DFT results

Within r²SCAN with HSE06 band edges, Y3Si5 on Ga2AsSb(001) (remark: this method failed a lab check: a barrier's change between two contacts on one III–V crystal; this method failed a lab check: a barrier's change between two nitrides or other such compounds on Si or Ge) is found to have an Ec − EF at the interface of -0.236 eV and an EF − Ev at the interface of 0.647 eV.